BaCoRuO5 (P-1) by r2SCAN+U -> computed E_g 0.43 eV
KLi6BiO6 (R-3m) by r2SCAN -> effective hole mass parallel to the ab plane 1.8 m_0, c-axis hole mass m_h,c 1.4 m_0
NbNi4Ga (C2/m), biaxial ε_∥ = -1%, (010) plane by SevenNet-0 (machine-learned potential) (remark: without LO-TO splitting) -> highest-frequency Γ mode without LO–TO splitting 251 cm⁻¹
Sn2AsTe (R-3m) by r2SCAN+rVV10 -> maximum ρλ over the transport axes 13.0 ×10⁻¹⁶ Ω m²